Calculated properties

When the interface of CdS with CuInSe2 is measured, the valence band offset is 0.8 eV (in size, single crystal, (011) face, 298 K, unreacted interface, CdS deposited at room temperature on cleaved face, photoemission) and the conduction band offset is 0.31 eV (in size, (001) face, CdS on decapped CuInSe2(001), photoemission). We ran r2SCAN+rVV10 with HSE06 band edges on a tetragonal copper indium diselenide (110)/cubic cadmium sulfide (110) junction and found that its Ev(CuInSe2) - Ev(CdS) is 1.14 eV and its Ec(CuInSe2) - Ec(CdS) is -0.230 eV. We ran r2SCAN+rVV10 with HSE06 band edges on a cubic iridium triphosphide (110)/cubic silicon (100) junction, coincidence cell 3 and found that its Ev(IrP3) - Ev(Si) is 0.706 eV and its Ec(IrP3) - Ec(Si) is 0.285 eV. When a pyrochlore gadolinium titanate (110)/cubic lead sulfide (110) junction is calculated with r2SCAN+rVV10 with HSE06 band edges (remark: 4f levels left out), the Ev(Gd2Ti2O7) - Ev(PbS) is -3.88 eV. When R-3m NaHF2(01-12) on P63mc ZnO(10-10) is calculated with r2SCAN+rVV10 with HSE06 band edges, the Ev(NaHF2) - Ev(ZnO) is -3.89 eV and the Ec(NaHF2) - Ec(ZnO) is 3.00 eV. When F-43m GaSb(110) on P21/m HfS3(001) is calculated with r2SCAN+rVV10 with HSE06 band edges, the Ev(GaSb) - Ev(HfS3) is 1.11 eV and the Ec(GaSb) - Ec(HfS3) is -0.21 eV. We ran r2SCAN+rVV10 with HSE06 band edges on I41/a SrMoO4(001) on F-43m BeSe(110) and found that its Ev(SrMoO4) - Ev(BeSe) is -3.56 eV and its Ec(SrMoO4) - Ec(BeSe) is -1.72 eV. When an orthorhombic BaB2Se6 (001)/tetragonal CdZnTe2 (100) [zincblende (110)] junction is calculated with r2SCAN+rVV10 with HSE06 band edges, the Ev(BaB2Se6) - Ev(CdZnTe2) is -0.72 eV and the Ec(BaB2Se6) - Ec(CdZnTe2) is 0.34 eV. We ran r2SCAN+rVV10 with HSE06 band edges on a tetragonal yttrium phosphate (110)/cubic silicon (111) junction, coincidence cell 2 and found that its Ev(YPO4) - Ev(Si) is -5.23 eV and its Ec(YPO4) - Ec(Si) is 1.52 eV. When a B1 sodium hydride (100)/tetragonal barium peroxide (001) junction is calculated with r2SCAN+rVV10 with HSE06 band edges, the Ev(NaH) - Ev(BaO2) is 0.621 eV and the Ec(NaH) - Ec(BaO2) is 1.66 eV. When a tetragonal cadmium tin arsenide (100)/cubic zinc telluride (100) junction, coincidence cell 2 is calculated with r2SCAN+rVV10 (remark: not checked against measurements), the Ev(CdSnAs2) - Ev(ZnTe) is 0.36 eV and the Ec(CdSnAs2) - Ec(ZnTe) is -1.22 eV. When an orthorhombic barium bromide (101)/cubic silicon (111) junction is calculated with r2SCAN+rVV10 with HSE06 band edges, the Ev(BaBr2) - Ev(Si) is -2.40 eV and the Ec(BaBr2) - Ec(Si) is 1.68 eV. When a cubic boron phosphide (110)/orthorhombic Ca3SiO (001) junction is calculated with r2SCAN+rVV10 with HSE06 band edges, the Ev(BP) - Ev(Ca3SiO) is -1.65 eV and the Ec(BP) - Ec(Ca3SiO) is -0.25 eV. When a cubic cesium lead fluoride (100)/tetragonal Ca2ZnN2 (001) junction is calculated with r2SCAN+rVV10 with HSE06 band edges, the Ev(CsPbF3) - Ev(Ca2ZnN2) is -0.69 eV. When Fm-3m CaO(100) on Fm-3m BaTe(100), fit 2 is calculated with r2SCAN+rVV10 with HSE06 band edges, the Ev(CaO) - Ev(BaTe) is -1.19 eV and the Ec(CaO) - Ec(BaTe) is 2.07 eV. When a β-SiB3 (010)/orthorhombic yttrium fluoride (010) junction is calculated with r2SCAN+rVV10 with HSE06 band edges, the Ev(SiB3) - Ev(YF3) is 4.64 eV and the Ec(SiB3) - Ec(YF3) is -3.48 eV. When a cubic magnesium sulfide (100)/α-SrBr2 (001) junction is calculated with r2SCAN+rVV10 with HSE06 band edges, the Ev(MgS) - Ev(SrBr2) is 1.23 eV and the Ec(MgS) - Ec(SrBr2) is -0.44 eV. When Fm-3m CaTe(100) on P-3m1 Nd2O3(0001) is calculated with r2SCAN+rVV10 with HSE06 band edges (remark: 4f levels left out), the Ev(CaTe) - Ev(Nd2O3) is 2.26 eV and the Ec(CaTe) - Ec(Nd2O3) is -0.984 eV. We ran HSE06 on P-4m2 InGaAs2(112) [zincblende (110)] on F-43m CdSe(110), fit 2 (remark: not checked against measurements) and found that its Ev(InGaAs2) - Ev(CdSe) is 0.88 eV and its Ec(InGaAs2) - Ec(CdSe) is 0.08 eV. We ran r2SCAN+rVV10 with HSE06 band edges on an orthorhombic potassium cuprate(III) (010)/tetragonal barium tritelluride (100) junction and found that its Ev(KCuO2) - Ev(BaTe3) is -0.00921 eV and its Ec(KCuO2) - Ec(BaTe3) is 1.55 eV. We ran r2SCAN+rVV10 with HSE06 band edges on I4/mmm RbAgO(100) on F-43m GaAs(110) and found that its Ev(RbAgO) - Ev(GaAs) is -1.39 eV and its Ec(RbAgO) - Ec(GaAs) is 0.190 eV. When a rhombohedral SmSI (0001)/tetragonal Ga2AsP (100) [zincblende (110)] junction is calculated with r2SCAN+rVV10 with HSE06 band edges (remark: 4f levels left out), the Ev(SmSI) - Ev(Ga2AsP) is -1.42 eV and the Ec(SmSI) - Ec(Ga2AsP) is 0.00 eV. When an orthorhombic scandium(III) selenide (001)/rhombohedral RbLaO2 (10-14) junction is calculated with r2SCAN+rVV10 with HSE06 band edges, the Ev(Sc2Se3) - Ev(RbLaO2) is 1.93 eV and the Ec(Sc2Se3) - Ec(RbLaO2) is -1.57 eV. We ran r2SCAN+rVV10 on a tetragonal copper indium sulfide (110)/cubic copper(I) bromide (110) junction (remark: not checked against measurements) and found that its Ev(CuInS2) - Ev(CuBr) is -0.36 eV and its Ec(CuInS2) - Ec(CuBr) is -0.87 eV. We ran r2SCAN+rVV10 with HSE06 band edges on P63/mmc WS2(0001) on P3121 GaAsO4(0001) and found that its Ev(WS2) - Ev(GaAsO4) is 3.25 eV and its Ec(WS2) - Ec(GaAsO4) is -0.56 eV. When a cubic indium antimonide (110)/tetragonal InGaSb2 (112) [zincblende (110)] junction, coincidence cell 2 is calculated with r2SCAN+rVV10 with HSE06 band edges (remark: not checked against measurements), the Ev(InSb) - Ev(InGaSb2) is -0.07 eV and the Ec(InSb) - Ec(InGaSb2) is -0.10 eV. We ran r2SCAN+rVV10 with HSE06 band edges on a monoclinic boron carbide (010)/orthorhombic SrCaGe (101) junction and found that its Ev(B4C) - Ev(SrCaGe) is -1.09 eV and its Ec(B4C) - Ec(SrCaGe) is 1.83 eV. We ran r2SCAN+rVV10 with HSE06 band edges on a cubic ceria (110)/cubic strontium titanate (110) junction and found that its Ev(CeO2) - Ev(SrTiO3) is -0.01 eV and its Ec(CeO2) - Ec(SrTiO3) is 0.13 eV. We ran r2SCAN+rVV10 with HSE06 band edges on Pmc21 AlGaN2(110) [wurtzite (10-10)] on Fdd2 Ba3P4(010) and found that its Ev(AlGaN2) - Ev(Ba3P4) is -1.34 eV and its Ec(AlGaN2) - Ec(Ba3P4) is 1.98 eV. We ran r2SCAN+rVV10 with HSE06 band edges on I-42d CuAlTe2(001) on I-42d AgGaS2(101) and found that its Ev(CuAlTe2) - Ev(AgGaS2) is 0.999 eV and its Ec(CuAlTe2) - Ec(AgGaS2) is 0.839 eV. We ran r2SCAN+rVV10 with HSE06 band edges on a hexagonal CaIn2P2 (0001)/tetragonal barium trisulfide (101) junction and found that its Ev(CaIn2P2) - Ev(BaS3) is 2.01 eV and its Ec(CaIn2P2) - Ec(BaS3) is 0.697 eV. When a B3 beryllium telluride (110)/monoclinic lanthanum disilicate (011) junction is calculated with r2SCAN+rVV10 with HSE06 band edges, the Ev(BeTe) - Ev(La2Si2O7) is 1.71 eV and the Ec(BeTe) - Ec(La2Si2O7) is -2.85 eV. We ran r2SCAN+rVV10 with HSE06 band edges on a cubic gallium arsenide (110)/rhombohedral barium titanate (11-20) junction and found that its Ev(GaAs) - Ev(BaTiO3) is 3.55 eV and its Ec(GaAs) - Ec(BaTiO3) is 1.19 eV.